Calculated properties

r2SCAN gives cubic CuZr$_{2}$S$_{4}$ in Fd$\bar{3}$m, no. 227 a real relative permittivity (n² − k²) at 633 nm of 7.9 and an ε″(633 nm) of 11.
r2SCAN predicts that tetragonal LiNb$_{8}$O$_{10}$ in I4$_{1}$/amd, no. 141 has a real relative permittivity (n² − k²) at 633 nm of 9.6 and an ε″(633 nm) of 4.5.